Computed values

formula & symmetry & case & functional & remark & result \\
\hline
CaAlO(BO3) & Ccc2, orthorhombic & - & hybrid DFT (HSE06) & - & calculated minimum vertical gap between the valence and conduction bands 6.59 eV \\
3C-SiC(110) with a Ca2In overlayer & - & - & r²SCAN with HSE06 band edges & this method failed its lab check & electron injection barrier 0.80 eV; hole injection barrier 1.42 eV \\
Co2BeAl & Fm-3m, cubic & (311) face, no spin & DFT-PBEsol & - & E_surf 3.0 J/m² \\
Tl5PS4Cl2 & Amm2, orthorhombic & - & r²SCAN+rVV10 & - & electron effective mass along b 0.33 m_e; me* along a 0.43 m_e; electron effective mass me* along the c direction 0.76 m_e \\